crystal & symmetry & method & result \\
\hline
NH4Au(SCN)2 & C2/c & r²SCAN+rVV10 & unit cell volume 1317 Å³; number of formula units Z 8 \\
PrRu3B2 & P6/mmm & SevenNet-0 (machine-learned potential) & unit cell volume (Z = 1) 82.44 Å³ \\
MgBe2BP2O8(PO4) & C2 & hybrid DFT (HSE06) & unit cell volume 411.9 Å³; number of atoms in the cell 38 \\
Ba3Al4Ge4 & Immm & DFT (r2SCAN) & unit cell volume 566.1 Å³; number of formula units Z 2 \\
Ag2TaPO6 & C2/m & PET-MAD-S 1.6 (machine-learned potential) & unit cell volume (40 atoms) 534.2 Å³ \\
ScSbSeTe2 & Imm2 & DFT-PBEsol & unit cell volume (Z = 4) 538.1 Å³ \\
Pb2CdS2Se & Imm2 & hybrid DFT (HSE06) & unit cell volume (Z = 2) 305.8 Å³ \\
GeGa2Te4 & R-3m & DFT (LDA) & unit cell volume (hexagonal axes) 544.7 Å³; number of atoms in the cell 21 \\
AlGaN2 & P3m1 & DFT-PBEsol & unit cell volume 43.68 Å³; number of formula units Z 1 \\
NiAs-type MgSe & - & MS0 & unit cell volume 81.97 Å³; number of formula units Z 2 \\
TaAg3 & P-6m2 & DFT (r2SCAN) & unit cell volume 69.68 Å³; number of formula units Z 1 \\
TmNi10Si2 & P4/nmm & DFT (r2SCAN) & unit cell volume (Z = 2) 300.3 Å³ \\
GeSi2 & P-1 & DFT-PBEsol & unit cell volume (6 atoms) 125.1 Å³; volume per atom 20.85 Å³ \\
TaFe3 & Fm-3m & PET-OMat-S (machine-learned potential) & unit cell volume 206.6 Å³; number of formula units Z 4 \\
Cu2YGaSe4 & I-42m & N12 & unit cell volume 379.2 Å³; number of atoms in the cell 16 \\
Ho2Ti2O7 & Fd-3m & DFT (r2SCAN) & unit cell volume (Z = 8) 1016 Å³ \\
ScNi2 & Fd-3m & r²SCAN0 & unit cell volume 330.0 Å³; number of formula units Z 8; volume per atom 13.75 Å³ \\
MgLa2CoC & P4/mmm & DFT-PBEsol & unit cell volume (5 atoms) 105.5 Å³ \\
K2H2S & C2/c & DFT-PBEsol & unit cell volume (Z = 4) 397.6 Å³ \\
Ba2Cu4SnGe3 & P-4m2 & DFT (r2SCAN) & unit cell volume (10 atoms) 207.7 Å³ \\
In2Pb & Fm-3m & PET-MAD-S 1.6 (machine-learned potential) & unit cell volume (12 atoms) 396.3 Å³; volume per atom 33.03 Å³ \\
ZrTe2 & C2/m & DFT (r2SCAN) & unit cell volume 326.6 Å³; number of formula units Z 4; volume per atom 27.21 Å³ \\
RhAl5 & R-3c & DFT-PBEsol & unit cell volume (hexagonal axes) 537.5 Å³; number of atoms in the cell 36 \\
Mg2LiGe & F-43m & PET-OMAD-S (machine-learned potential) & unit cell volume 295.2 Å³; number of formula units Z 4 \\